First-principles data

formula  space group  case  theory  remark  result
cubic Li₂S  -  under 1.5 GPa pressure  AM05  -  calculated band-gap energy 3.29 eV
Hf₂IrH₂  I4/mmm  -  r2SCAN meta-GGA  the magnetic order is undecided  net spin moment 0.00 μB per atom
CdSbS₂Cl  Pnma  -  r2SCAN meta-GGA  -  shear modulus 18 GPa; elastic modulus (E) 46 GPa
BaAlSiH  P3m1  -  PET-OMAD-S (machine-learned potential)  -  cell volume per atom 20.4 Å3/atom
NaLaMnH7  P-421m  -  DFT (PBEsol)  -  net spin moment 0.00 μB per atom
NaGeCl₃  R3c  -  r²SCAN+rVV10  -  ⟨ħω_LO⟩ 29 meV; static dielectric constant ε_0 in the Fröhlich polaron model 10.4
LuIr₂  Fd3̄m  -  r2SCAN meta-GGA  -  width of the hyperbolic energy window 0.00 eV; chroma 1; lightness L* 85; CIELAB red–green component 0.00; b* (yellowness/blueness) 0.00; minimum plasma energy over polarizations 2.85 eV
RbCs₄Cl₃Br₂  P4/mmm  -  PET-MAD-S 1.6+D3(BJ) (machine-learned potential)  -  formation energy -2.27 eV atom⁻¹